DFT results

formula & space group & case & measured & theory & remark & result \\
\hline
sillenite Bi$_{12}$GeO$_{20}$ & - & point defect $\mathrm{F_{O}}$, 8c position, (x, y, z) = (0.3, 0.3, 0.3) & - & r2SCAN with HSE06 band edges & - & charge-state transition level (+1/-1) referenced to the VBM 3.32 eV; charge-state transition level (+1/-1) under the CBM 0.30 eV \\
Si$_{2}$(CN$_{2}$)N$_{2}$ & No. 41 & point defect $\mathrm{Al_{C}}$ & - & HSE06 & further charges may be stable & charge-state transition level (+2/+1) referenced to the VBM 0.82 eV; charge-state transition level (+2/+1) under the CBM 4.97 eV; charge-state transition level (+1/0) referenced to the VBM 1.37 eV; charge-state transition level (+1/0) under the CBM 4.42 eV; charge-state transition level (0/-1) referenced to the VBM 2.15 eV; charge-state transition level (0/-1) under the CBM 3.64 eV \\
BaSi$_{6}$ON$_{8}$ & No. 44 & point defect $\mathrm{V_{N}}$, 4c position, (x, y, z) = (0.23, 0, 0.44) & - & HSE06 & - & charge-state transition level (+1/0) referenced to the VBM 3.71 eV; charge-state transition level (+1/0) under the CBM 1.91 eV; charge-state transition level (0/-1) referenced to the VBM 3.72 eV; charge-state transition level (0/-1) under the CBM 1.90 eV; charge-state transition level (-1/-2) referenced to the VBM 4.90 eV; charge-state transition level (-1/-2) under the CBM 0.72 eV \\
Ba$_{7}$Zr(BO$_{3}$)$_{6}$ & No. 148 & point defect $\mathrm{La_{Ba}}$, 3a (0, 0, 0) & - & r2SCAN with HSE06 band edges & further charges may be stable & charge-state transition level (+1/0) referenced to the VBM 4.36 eV; charge-state transition level (+1/0) under the CBM 1.39 eV \\
Ga$_{2}$AlN$_{3}$ & No. 44 & point defect $\mathrm{V_{N}}$, 4d position, fractional coordinates 0, 0.16, 0.76 & - & HSE06 & - & charge-state transition level (+3/+2) referenced to the VBM 0.42 eV; charge-state transition level (+3/+2) under the CBM 3.34 eV; charge-state transition level (+2/+1) referenced to the VBM 0.48 eV; charge-state transition level (+2/+1) under the CBM 3.28 eV; charge-state transition level (+1/0) referenced to the VBM 3.28 eV; charge-state transition level (+1/0) under the CBM 0.49 eV \\
Ba$_{3}$HfF$_{10}$ & No. 63 & point defect $\mathrm{Nb_{Hf}}$ & - & HSE06 & - & charge-state transition level (+1/0) referenced to the VBM 4.76 eV; charge-state transition level (+1/0) under the CBM 4.19 eV; charge-state transition level (0/-1) referenced to the VBM 7.24 eV; charge-state transition level (0/-1) under the CBM 1.71 eV \\
wurtzite zinc(II) selenide & - & point defect $\mathrm{As_{Se}}$ & ZnSe (F-43m): defect level above the valence band = 110 meV (for As, acceptor, approximate value), defect level above the valence band = 110 meV, or 0.11 eV (for As, acceptor) & HSE06 & further charges may be stable & charge-state transition level (+1/0) referenced to the VBM 0.20 eV; charge-state transition level (+1/0) under the CBM 2.25 eV; charge-state transition level (0/-1) referenced to the VBM 0.61 eV; charge-state transition level (0/-1) under the CBM 1.84 eV \\
chalcopyrite AGSe & - & point defect $\mathrm{Ga_{i}}$ & - & r2SCAN with HSE06 band edges & further charges may be stable & charge-state transition level (+1/0) referenced to the VBM 1.39 eV; charge-state transition level (+1/0) under the CBM 0.01 eV \\
defect chalcopyrite ZnGa2Te4 & I-4 & F on Te's site & - & HSE06 & - & charge-state transition level (+1/-1) referenced to the VBM 1.06 eV; charge-state transition level (+1/-1) under the CBM 0.74 eV \\
CsOH·3H$_{2}$O & No. 14 & point defect $\mathrm{V_{Cs}}$ & - & r2SCAN+rVV10 with HSE06 band edges & further charges may be stable & charge-state transition level (0/-1) referenced to the VBM 2.39 eV; charge-state transition level (0/-1) under the CBM 4.12 eV \\
InAl2P3 & Cc & C on P's site, site 4a at 0.11 0.42 0.37 & - & HSE06 & - & charge-state transition level (0/-1) referenced to the VBM 0.07 eV; charge-state transition level (0/-1) under the CBM 2.25 eV \\
calcium magnesium silicide & No. 62 & point defect $\mathrm{V_{Mg}}$ & - & r2SCAN with HSE06 band edges & - & charge-state transition level (0/-1) referenced to the VBM 0.01 eV; charge-state transition level (0/-1) under the CBM 0.29 eV; charge-state transition level (-1/-2) referenced to the VBM 0.03 eV; charge-state transition level (-1/-2) under the CBM 0.27 eV \\
NaTa$_{3}$O$_{8}$ & No. 72 & point defect $\mathrm{Na_{Ta}}$, Wyckoff position 8j (0.24, 0.26, 0) & - & DD-RSH-CAM & - & charge-state transition level (+1/-1) referenced to the VBM 2.43 eV; charge-state transition level (+1/-1) under the CBM 2.80 eV \\
niocalite (Ca$_{7}$NbSi$_{4}$O$_{17}$F) & - & point defect $\mathrm{V_{O}}$, 2a (0.64, 0.27, 0.18) & - & HSE06 & further charges may be stable & charge-state transition level (+2/+1) referenced to the VBM 3.36 eV; charge-state transition level (+2/+1) under the CBM 2.23 eV; charge-state transition level (+1/0) referenced to the VBM 4.32 eV; charge-state transition level (+1/0) under the CBM 1.27 eV \\
glassy InGaZnO (atomic ratio In:Ga:Zn:O = 14.3:14.3:14.3:57.1) & - & point defect $\mathrm{N_{O}}$, site-averaged & - & r²SCAN & the same calculation in HSE06 failed its lab check; a learned potential made the glass & charge-state transition level (+1/0) referenced to the VBM 0.72 eV; charge-state transition level (0/-1) referenced to the VBM 0.91 eV; charge-state transition level (+1/-1) referenced to the VBM 0.82 eV \\
quartz (silicon dioxide) & No. 154 & $\mathrm{C_{Si}}$–$\mathrm{B_{Si}}$ & - & PBE0 & the host may rearrange around B_Si–C_Si(+1) & charge-state transition level (+1/0) referenced to the VBM 1.12 eV \\